DFT results

* Na2ZnPt2O6 (space group C2/m): DFT (r2SCAN) (remark: without LO-TO splitting) highest optical phonon frequency at Γ 592 cm^-1